Simulation summary

According to DFT-PBEsol, Mg2ScAg [P4mm, No. 99] has an orientation-averaged ρλ product of 13.76 10⁻¹⁶ Ω m², a basal-plane ρλ of 13.97 10⁻¹⁶ Ω m², a ρ_0λ along c of 13.35 10⁻¹⁶ Ω m², a Voigt-Reuss-Hill Poisson ratio ν_VRH of 0.290, a polycrystalline longitudinal sound velocity of 4.735 km s⁻¹ and a v_t (polycrystal) of 2.573 km s⁻¹.

According to r2SCAN+rVV10, K2SeI2Br4 [I4/m, No. 87] has a convex hull distance ΔE_hull of 30 meV atom⁻¹, a cohesive energy of the solid of 2.41 eV/atom, a density ρ of 4.04 g/cm3 and a formation energy with SOC of -0.916 eV/atom.

According to DFT-HSE06, Cs4SiS4 [P42/nmc, No. 137] has a calculated VBM–CBM gap of 3.77 eV.

At the r2SCAN with HSE06 band edges level, a titanium-on-tantalum substitution in M-type LuTaO4 (under the most favorable growth conditions for the defect) shows a formation energy (E_F = E_g/2) of -0.28 eV.